r2SCAN+rVV10 gives KHf3Pd5 in P4/nmm, no. 129 a unit cell volume (18 atoms) of 362.7 Å³ and a volume per atom of 20.15 Å³.
PET-OMat-S (machine-learned potential) predicts that CaTe in Pm-3m has a cell volume V of 60.53 Å³ and a number of atoms in the cell of 2.
MACE-MPA-0 (machine-learned potential) predicts that Pd4CuIn in F-43m has a conventional cell volume of 408.0 Å³, a number of atoms in the cell of 24 and a volume per atom of 17.00 Å³.
r²SCAN predicts that BaCuGa in C2/m, no. 12 has a volume of the conventional unit cell (12 atoms) of 328.3 Å³ and a volume per atom of 27.36 Å³.
PET-OMat-S (machine-learned potential) predicts that Co2AgCu in R-3m, no. 166 has a unit cell volume (hexagonal axes) of 155.7 Å³ and a number of formula units Z of 3.
LDA gives ScTi3N4 in Cmmm, no. 65 a volume of the conventional unit cell (Z = 2) of 151.2 Å³.
PBEsol predicts that Mg2Si in P-62m, no. 189 has a unit cell volume of 173.9 Å³, a number of formula units Z of 3 and a volume per atom of 19.33 Å³.
r²SCAN gives Ta6Ga5 in P6_3/mmc, no. 194 a cell volume of 371.6 Å³ and a number of formula units Z of 2.
r²SCAN gives Ba2CPNIBr in Pm, no. 6 a conventional cell volume of 458.4 Å³, a number of formula units Z of 2 and a volume per atom of 32.75 Å³.
PET-MAD-S 1.6 (machine-learned potential) gives Zn5Se2Te3 in R3m, no. 160 a unit-cell volume (hexagonal axes) of 785.1 Å³ and a number of atoms in the cell of 30.
r2SCAN+rVV10 predicts that PbSn3O8 in Pmmm, no. 47 has a volume of the conventional unit cell (12 atoms) of 149.6 Å³ and a volume per atom of 12.47 Å³.
r²SCAN gives Tc2Al in I4/mmm, no. 139 a unit cell volume (6 atoms) of 83.43 Å³ and a volume per atom of 13.90 Å³.
PBEsol gives SrPt3P in P4mm, no. 99 a conventional cell volume (5 atoms) of 89.61 Å³.
mBEEF gives Ba2CdIn7 in P-4m2, no. 115 a unit cell volume (10 atoms) of 299.7 Å³ and a volume per atom of 29.97 Å³.
EAM (force field) gives Co6Ag2FeNi in Amm2, no. 38 a volume of the conventional unit cell (Z = 2) of 249.6 Å³.
SevenNet-l3i5 (machine-learned potential) gives Cr2VAs2I2 in C2/m a conventional cell volume (14 atoms) of 333.4 Å³.